Task: estimate the PBE+U result for orthorhombic Ni2O3Sr [Pmmn].
Answer: cell volume 169.2 Å³ and number of atoms in the cell 12

Task: estimate the DFT-r2SCAN result for hexagonal Bi2Hf6Si [P-62m].
Answer: volume of the unit cell (Z = 1) 194.7 Å³

Q: What does BEEF-vdW give for rhombohedral BSnTi2 [R-3m]?
A: The unit cell volume (hexagonal axes, Z = 6) is 368.9 Å³.

Q: What does DFT-r2SCAN give for wurtzite GaN [P63mc]?
A: The volume of the unit cell is 45.48 Å³ and the number of formula units Z is 2.

Q: What does DFT-r2SCAN give for KHfF5 [Pnma]?
A: The unit-cell volume is 485.5 Å³ and the number of formula units Z is 4.

Task: estimate the r²SCAN+rVV10 result for monoclinic ordered W0.5Mo0.5Te2 [Cm].
Answer: unit cell volume (12 atoms) 310.4 Å³

Task: estimate the AM05 result for orthorhombic ordered Ga0.8Al0.2P0.6As0.4 [Imm2].
Answer: unit cell volume 424.7 Å³, number of atoms in the cell 20 and volume per atom 21.24 Å³

Task: estimate the DFT-r2SCAN result for orthorhombic GeMgO4Zn2 [Pmm2].
Answer: unit cell volume 106.7 Å³ and number of atoms in the cell 8

Task: estimate the DFT (LDA) result for ZnSnSe3 [R-3].
Answer: cell volume V (hexagonal axes) 703.2 Å³, number of formula units Z 6 and volume per atom 23.44 Å³

Q: What does PET-OMAD-S (machine-learned potential) give for NbO2 [C2/m]?
A: The cell volume (24 atoms) is 313.7 Å³ and the volume per atom is 13.07 Å³.

Q: What does MACE-MPA-0 (machine-learned potential) give for hexagonal GePd4Ti [P-6m2]?
A: The unit-cell volume is 92.33 Å³ and the number of formula units Z is 1.

Q: What does BEEF-vdW give for orthorhombic Ag2AuPdSc2 [Amm2]?
A: The cell volume V is 226.4 Å³ and the number of atoms in the cell is 12.